Simulation summary

crystal, symmetry, system, functional, remark, result, experiment
PrTeF, P4/nmm, -, PBEsol, -, magnetic moment 0.67 Bohr magnetons per atom, -
Nb(10-10) slab, P63/mmc, 4.7 Å thick film, r2SCAN+rVV10, -, DOS within ~0.2 eV of EF 1.548 states/eV per atom, -
Ba3In2O6, I4/mmm, "N on O's site, site 8g at 0 0.5 0.08, in the growth that favours it most", r2SCAN with HSE06 band edges, -, formation energy for EF in the middle of the band gap 2.55 eV, -
LuTiNO2, I212121, -, PBEsol, -, direction-averaged hole mass mh (harmonic mean) 0.832 m₀, -
europium-intercalated graphite (EuC6), -, -, r2SCAN, -, partial DOS of Eu 5d states at EF per eV and Eu atom 0.44; partial DOS of Eu 4f states at EF per eV and Eu atom 0.31; partial DOS of C 2p states at EF per eV and C atom 0.12, -
ordered ZnSe0.875S0.125, F-43m, v_{S}, r2SCAN with HSE06 band edges, -, zero-phonon line energy E_ZPL for capture of an electron by the defect with charge +1 1.50 eV; average vibrational quantum for electron capture by a centre of charge +1 10 meV; classical electron capture barrier for charge state +1 0.02 eV, -
YZrSe3, C2, -, r2SCAN+rVV10, -, calculated energy gap 0.00 eV, -
C3IN, P21/m, on the lattice of C3BrN, HSE06+D3, -, calculated direct band gap 4.190 eV; direction-averaged hole mass mh (harmonic mean) 1.769 m₀, -
K3NaPa2Se6, C2/m, -, r2SCAN+rVV10, -, electron density-of-states effective mass 8.7 m₀; effective DOS Nc (T = 300 K) 6.4e+20 cm⁻³; CB1–CB2 separation within the CBM spin channel 0.04 eV; effective hole mass for density of states calculations 21 m₀; Nv at 300 K 2.4e+21 cm⁻³; VB1–VB2 splitting in the spin channel of the VBM 0.05 eV, -
rock-salt PbSe, Fm-3m, -, r2SCAN+rVV10, -, electron density-of-states effective mass 0.40 m₀; effective DOS Nc (T = 300 K) 6.2e+18 cm⁻³; energy separation to the next conduction band 1.28 eV; hole effective mass mp* 0.15 m₀; effective hole mass for density of states calculations 0.36 m₀; Nv at 300 K 5.5e+18 cm⁻³, hole mass 0.34 m_e (halite)
"HfZrO4(001) (P21) [ferroelectric hafnia (100)]/CdCN2(01-12) (R-3m) stack, fit 2", -, -, r2SCAN+rVV10 with HSE06 band edges, -, Ev(HfZrO4) - Ev(CdCN2) -2.55 eV; Ec(HfZrO4) - Ec(CdCN2) -0.431 eV, -
CoZr6Cl15, Im-3m, -, HSE06, -, calculated energy gap 1.85 eV, -
NbSiO4, I41/amd, -, r2SCAN, -, shear elastic modulus 86.8 GPa; modulus of elasticity 230 GPa; Poisson's ratio ν 0.32; volumetric mass density 4.80 g/cm^3; bulk modulus under hydrostatic loading 210 GPa; universal anisotropy factor AU 6.2, -
ordered Hg0.5Cd0.5S, P-4m2, -, r2SCAN+rVV10, -, vibrational free energy F_vib at T = 50 K 28 meV/atom; vibrational free energy F_vib at T = 100 K 20 meV/atom; vibrational free energy F_vib at T = 200 K -6 meV/atom; vibrational free energy F_vib at T = 298 K -43 meV/atom; vibrational free energy F_vib at T = 600 K -199 meV/atom; vibrational free energy F_vib at T = 1000 K -465 meV/atom, -
SrMgZn2In, Imm2, -, r2SCAN, -, V/N 23.7 Å³ per atom, -
CaPtAgAl5, Imm2, -, r2SCAN, -, N(EF) including spin-orbit coupling 0.26 per eV per atom, -
Li2Mo4O13, P-1, -, r2SCAN, -, electron density-of-states effective mass 7.6 m₀; effective DOS Nc (T = 300 K) 5.3e+20 cm⁻³; energy separation to the next conduction band 0.04 eV; hole effective mass mp* 5.0 m₀; effective hole mass for density of states calculations 4.5 m₀; Nv at 300 K 2.4e+20 cm⁻³, -
AlO1.09N0.27/4H-SiC insulator-semiconductor interface, -, -, r2SCAN with hybrid band edges, a learned potential made the glass, valence band offset (barrier for holes) 2.19 eV, -
Ag3PO4, Pmn21, electrons, HSE06+SOC, -, "S (300 K, doping 1e+18 cm⁻³) -386 μV K⁻¹; S (300 K, doping 1e+19 cm⁻³) -197 μV K⁻¹; S (300 K, doping 1e+20 cm⁻³) -60 μV K⁻¹", -
CdP2(010) (Pna21)/HgCdTe2(100) (P-4m2) [zincblende (110)] stack, -, -, r2SCAN+rVV10 with HSE06 band edges, -, Ev(CdP2) - Ev(HgCdTe2) -0.15 eV; Ec(CdP2) - Ec(HgCdTe2) 1.54 eV, -
Ti2Ni2GaSb, I-42d, v_{Ti}, r2SCAN with HSE06 band edges, further charges may be stable, ZPL (h⁺ capture at q = -1) 0.39 eV; E_rel (h⁺ capture at q = -1) 0.07 eV; PL peak position for radiative hole capture by the -1 charge state 0.33 eV; 300 K emission peak width (FWHM) for capture of a VBM hole by the -1 charge state 0.14 eV, -
MnCo3Ga4, P4/mmm, -, PBEsol, -, resistivity ρa at T = 300 K 12 μΩ cm; resistivity parallel to c at 300 K 9.6 μΩ cm, -
MnTl2SnPo4, I-42m, -, r2SCAN+rVV10, -, modulus of the Mn atomic spin moment with SO coupling 4.42 μ_B, -
"LaAl0.5Lu0.5O3/NaTaO3 heterojunction, strained to SrTiO3 (001)", -, -, a dielectric-dependent hybrid+SOC, -, Ev(LaAl0.5Lu0.5O3) - Ev(NaTaO3) 0.411 eV; calculated Eg(LaAl0.5Lu0.5O3) 6.658 eV; calculated Eg(NaTaO3) 4.452 eV, -